First-principles data

## Ba-Mg-Zn compound Ba2Mg3Zn [No. 166]
r²SCAN results
mean atomic volume: 31.7 Å³/atom

## Bi2Te2S [No. 11]
HSE06 + SOC results
equilibrium electron-hole pair density of the undoped crystal at 300 K: 6.2e+17 per cm³
equilibrium electron-hole pair density of the undoped crystal at 600 K: 1.2e+19 per cm³
equilibrium electron-hole pair density of the undoped crystal at 900 K: 4.8e+19 per cm³

## BaMg2IrGe (barium magnesium iridium germanide) [No. 123]
r²SCAN results
ε_2^inter(3 eV): 14
ε_2^inter(5 eV): 6.4

## carlfriesite (CaTe3O8), calcium vacancy (V_Ca)
r2SCAN with HSE06 band edges results
remark: further charges may be stable
(2-/2+) defect level above the top of the valence band: 0.84 eV
(2-/2+) defect level below the bottom of the conduction band: 2.86 eV

## Ti-Mo-Ru-Co compound Ti3MoRu3Co [No. 99]
GGA-PBEsol results
elastic tensor component C44: 97.35 GPa
ν_H: 0.325
longitudinal sound velocity v_l (polycrystalline): 6.277 km s⁻¹
transverse acoustic velocity v_T in polycrystalline form: 3.196 km s⁻¹
elastic-constant Debye temperature T_D: 444.0 K

## SrCuTe2 (strontium copper telluride) [No. 63]
GGA-PBEsol results
mean atomic volume: 31.1 Å³/atom

## C6H5CuN4O2S [P21/c]
r2SCAN+rVV10 results
Bader volume averaged over Cu sites: 13.3 Å³
Bader volume averaged over C sites: 9.5 Å³
Bader volume averaged over O sites: 15.7 Å³
Bader volume averaged over N sites: 13.4 Å³
Bader volume averaged over H sites: 4.7 Å³
Bader volume averaged over S sites: 24.3 Å³

## KNaSmTaO5 [No. 129], substitutional erbium impurity at the sodium site (Er_Na)
r2SCAN with HSE06 band edges results
remark: further charges may be stable
emission FWHM at 300 K for hole capture in charge state +1: 0.67 eV

## Ti3SiO(130) slab [No. 63]
r²SCAN results
γ_surf: 1.58 J/m2

## Hf2Si [I4/mcm]
r2SCAN+SOC results
N(E) within ~0.2 eV of E_F: 0.343 states/eV per atom

## Tb2O3 [P-3m1]
r²SCAN results
elastic modulus c11: 267 GPa
elastic modulus c12: 153 GPa
elastic modulus c13: 104 GPa
elastic modulus c33: 182 GPa
elastic modulus c44: 87.9 GPa
elastic modulus c14: 50.1 GPa

## Sr2LaV3O9 [C2/m]
r2SCAN+U shifted to the HSE06 gap results
theoretical optical absorption onset relative to E_g: 0.38 eV
E_onset (direct absorption, α = 10/μm): 1.74 eV
absorption coefficient at 589 nm from direct transitions: 30 per μm
ideal solar cell efficiency for a 0.5 μm thick absorber with direct absorption only: 22.1 %